Simulation summary

- TiO2(B) (C2/m, #12): DFT (r2SCAN) conventional cell volume 285.4 Å³, number of atoms in the cell 24